We ran DFT-PBEsol on MgSc4C2S [P-6m2, hexagonal] (remark: doubtful) and found that its phonon-limited electrical resistivity ρc at room temperature is 542.3 uOhm cm. When Ti3WIn2 [P4/mmm] is calculated with DFT-PBEsol (remark: doubtful), the phonon-limited electrical resistivity ρc at room temperature is 113.7 uOhm cm. We ran DFT-PBEsol on Sc4AlGaN2 [P-6m2] (remark: doubtful) and found that its phonon-limited electrical resistivity ρc at room temperature is 174.2 uOhm cm.